Simulation summary

Task: estimate the DFT (PBEsol) result for CaZn2As2 [P-3m1].
Answer: C33 111.1 GPa, C44 23.79 GPa, Poisson's ratio (Voigt–Reuss–Hill average) 0.268, vL (polycrystal) 4.614 km/s, isotropic aggregate VS 2.596 km/s and elastic Debye temperature θD 314.9 K

Task: estimate the r2SCAN+rVV10 result for UThTe [P4mm].
Answer: crystallographic density Dx 12.39 g/cm3, decomposition energy (negative if stable) 317 meV/atom, cohesive energy of the solid 5.49 eV per atom and N(EF) 1.11 per eV per atom

Q: What does DFT (PBEsol) give for SnSi5 [I-4m2]?
A: The average DOS within approximately ±0.4 eV of the Fermi level is 0.313 states/eV per atom, the highest zone-center phonon frequency of the computed cell is 394.0 cm⁻¹ and the mixing enthalpy (reference states: Sn and Si, both in space group I41/amd) is 110.4 meV/atom.

Q: What does r2SCAN meta-GGA give for aluminium antimonate [Cmmm]?
A: The crystallographic density Dx is 5.77 g/cm3, the decomposition energy (negative if stable) is 7 meV/atom and the cohesive energy of the solid is 5.22 eV per atom.

Task: estimate the DD-r2SCANH result for Mg2TiO4 [P4122].
Answer: Eg^dir − Eg (DD-r2SCANH) 0.00 eV

Q: What does DFT (PBE) give for rock-salt titanium(III) nitride?
A: The average DOS within approximately ±0.2 eV of the Fermi level is 0.425 states/eV per atom, the average Fermi velocity is 7.051 10⁵ m/s, the modulus of rigidity (Hill average) is 185.9 GPa, the polycrystalline Young's modulus (Hill) is 455.4 GPa, the C11 is 576.5 GPa and the C12 is 125.9 GPa.
Experimentally, it has a shear modulus of 210 GPa (polycrystal, 298 K), a Young's modulus of 440 GPa, a C11 of 631 GPa (cubic) and a C12 of 165 GPa (cubic).

Q: What does r2SCAN+rVV10 give for HgAg2OBr2 [Cmc21]?
A: The crystallographic density Dx is 6.93 g/cm3, the decomposition energy (negative if stable) is 53 meV/atom and the cohesive energy of the solid is 2.54 eV per atom.

Task: estimate the GW (G₀W₀@PBE) result for 2H-aluminium nitride (biaxial ε∥ = -0.75%, (0001) plane).
Answer: computed minimum vertical band gap 5.824 eV
In the lab, unstrained AlN (2H, P63mc) shows a band gap of 6.2 eV (direct).